r2SCAN+D4 gives AuBTe2 [Ibam] a volume of the unit cell of 389.6 Å³ and a number of atoms in the cell of 16. LDA gives tetragonal RbScF2Cl2 [P4/mmm] a volume of the unit cell of 130.0 Å³, a number of atoms in the cell of 6 and a volume per atom of 21.66 Å³. r2SCAN gives orthorhombic GdNiAl4 [Cmcm] a volume of the unit cell (24 atoms) of 412.3 Å³. PBEsol predicts that orthorhombic HfWNb2C4 [Pmmm] has a volume of the unit cell (Z = 1) of 88.37 Å³ and a volume per atom of 11.05 Å³. HSE06 gives rhombohedral InAl5P6 [R3] a volume of the unit cell (hexagonal axes) of 766.1 Å³ and a number of formula units Z of 3. PET-OMAD-S (machine-learned potential) gives orthorhombic TlLiCu2Br4 [I222] a volume of the unit cell of 424.8 Å³, a number of atoms in the cell of 16 and a volume per atom of 26.55 Å³. PBEsol predicts that orthorhombic TaCo2Al2 [Fmmm] has a volume of the unit cell of 264.7 Å³ and a number of formula units Z of 4. r2SCAN gives orthorhombic NaTaO3 [Pnma] a volume of the unit cell (Z = 4) of 234.2 Å³ and a volume per atom of 11.71 Å³.